Computed values

rhombohedral Ca-Pd compound Ca₃Pd₂ (R3̄) by r2SCAN => total spin moment 0.00 μB per formula unit
ScZr5Cu6 (Immm) by r2SCAN => total spin moment per formula unit 3.76 μB
rhombohedral magnesium zinc titanium oxide (Mg₂Zn₃Ti₅O₁₅) (R3̄) by r²SCAN+U => net magnetic moment 0.00 μB/formula unit
Ta2WCN2 (P3m1) by r2SCAN => magnetic moment 0.00 μB/formula unit
Ga2MoO6 (P-31m) by r²SCAN+rVV10 => total spin moment 0.00 μB per formula unit
orthorhombic Co-Pd-Pt-Ni compound CoPdPt₃Ni₄ (Fmm2) by PBEsol (remark: another spin order may be lower) => net magnetic moment 6.20 μB per formula unit
LiGaGe-type LiBeSb by HSE06+D3 => net magnetic moment 0.00 μB per formula unit
cubic Mn-Au compound MnAu (Pm3̄m) by r²SCAN+rVV10 => net moment per formula unit 0.00 μB